Computed values

Within GGA-PBE, cerium tantalum nitride (CeTa<sub>3</sub>N<sub>5</sub>) (space group Cmcm, orthorhombic) is found to have a magnetization M of 0.0 μB/atom.

Within r²SCAN, Ac<sub>2</sub>HAsO<sub>2</sub> (space group Imm2, orthorhombic) is found to have a magnetization M of 0.0 μB/atom.

MnClF<sub>2</sub> (space group I4/mcm, tetragonal) was studied in r²SCAN+U+rVV10, where its magnetization M equals 1.0 μB/atom.

Within r²SCAN, LuCuTeSe (space group P3m1, trigonal) is found to have a magnetization M of 0.0 μB/atom.

the Mn-Fe compound MnFe<sub>3</sub> (space group P6<sub>3</sub>/mmc, hexagonal) was studied in GGA-PBE, where its magnetization M equals 0.1 μB/atom.

Within HSE, potassium rhodium gallium hydride (K<sub>2</sub>RhGaH<sub>6</sub>) (space group Fm-3m, cubic) is found to have a magnetization M of 0.0 μB/atom.

Within r²SCAN, cerium tetraboride (CeB<sub>4</sub>) (space group P4/mbm, tetragonal) is found to have a magnetization M of 0.1 μB/atom.

Within r²SCAN+rVV10, GeBr·H<sub>2</sub>O (space group Cm, monoclinic) is found to have a magnetization M of 0.0 μB/atom.

orthorhombic Tl2ZnAlTe5 (space group Imm2, No. 44) was studied in r²SCAN+rVV10, where its magnetization M equals 0.0 μB/atom.

Within HSE, BeGeN2 (space group P-4m2) is found to have a magnetization M of 0.0 μB/atom.

strontium bismuth chloride (Sr<sub>2</sub>BiCl) (space group R-3m, rhombohedral) was studied in r²SCAN+rVV10, where its magnetization M equals 0.0 μB/atom.

Within r²SCAN+rVV10, yttrium protactinium selenide (YPaSe<sub>4</sub>) (space group P2/m, monoclinic) is found to have a magnetization M of 0.0 μB/atom.